First-principles data

B3AsO6 (space group R3) by r²SCAN -> volumetric mass density 2.88 g/cc, formation energy ΔE_cp relative to the most competing phases 10 meV/atom, atomisation energy per atom 6.06 eV/atom
ZnCrF5 (space group C2/c) by r2SCAN+U -> volumetric mass density 4.19 g/cc, formation energy ΔE_cp relative to the most competing phases 58 meV/atom
K2Si (space group R-3m) by r2SCAN+rVV10 -> volumetric mass density 1.58 g/cc, formation energy ΔE_cp relative to the most competing phases 143 meV/atom, atomisation energy per atom 2.17 eV/atom, electronic DOS g(E_F) 0.39 per eV per atom
amorphous Si44Al27B21P8 oxide by r2SCAN+rVV10 (remark: a learned potential made the glass) -> gravimetric density 2.339 g/cc, Young's modulus 64.924 GPa, mean number of nearest neighbours around a cation 3.837, average bond length d_avg 1.615 angstrom, formation energy E_f -2.877 eV/atom
V2Fe2CoZnO10 (space group Pmn2_1) by r2SCAN+U -> volumetric mass density 4.04 g/cc, formation energy ΔE_cp relative to the most competing phases 31 meV/atom
a-Ge39Te32Se29 by r2SCAN+rVV10 (remark: a learned potential made the glass) -> specific mass 4.92 g/cc
Ni80Si20 metallic glass (at.%) by r²SCAN (remark: a learned potential made the glass; some cells are partly ordered) -> specific mass 8.11 g/cc
a-(TiO2)0.576(Nb2O5)0.176(SiO2)0.165(WO3)0.082 by r2SCAN+rVV10 (remark: a learned potential made the glass) -> gravimetric density 4.065 g/cc, Young's modulus 80.515 GPa, mean number of nearest neighbours around a cation 5.254, average bond length d_avg 1.887 angstrom, formation energy E_f -2.988 eV/atom
Ga3InAs4 (space group I-42m) by r²SCAN -> volumetric mass density 5.38 g/cc, formation energy ΔE_cp relative to the most competing phases 12 meV/atom
Mo4GdRb5O16 (space group P2/m) by r2SCAN+U -> volumetric mass density 4.35 g/cc, formation energy ΔE_cp relative to the most competing phases 2 meV/atom
a-(SnO2)0.765(In2O3)0.13(Ga2O3)0.105 by r2SCAN+rVV10 (remark: a learned potential made the glass) -> specific mass 6.52 g/cc
HgK (space group P-1) by r²SCAN -> volumetric mass density 5.32 g/cc, formation energy ΔE_cp relative to the most competing phases -19 meV/atom, atomisation energy per atom 0.92 eV/atom, electronic DOS g(E_F) 0.36 per eV per atom; vs measured: density 5.41 g/cm³ (HgK type, triclinic, X-ray density, calculated from measured cell)
Sc6MgC2O6 (space group Cmcm) by r²SCAN -> volumetric mass density 3.96 g/cc, formation energy ΔE_cp relative to the most competing phases 95 meV/atom, atomisation energy per atom 6.61 eV/atom
a-(ZnO)0.552(SiO2)0.208(SnO2)0.198(Ga2O3)0.042 by r2SCAN+rVV10 (remark: a learned potential made the glass) -> gravimetric density 5.025 g/cc, Young's modulus 94.555 GPa, mean number of nearest neighbours around a cation 4.530, average bond length d_avg 1.934 angstrom, formation energy E_f -1.988 eV/atom
V2H (space group P42/mnm) by r2SCANh -> volumetric mass density 5.99 g/cc
CuInSe2 (space group P2/m) by r2SCAN+rVV10 -> volumetric mass density 5.82 g/cc, formation energy ΔE_cp relative to the most competing phases 85 meV/atom, atomisation energy per atom 3.50 eV/atom; vs measured: CuInSe2 (I-42d): cohesive energy 3.239 eV per atom (mass spectrometry); CuInSe2 (tetragonal, I-42d): density 5.78 g/cm³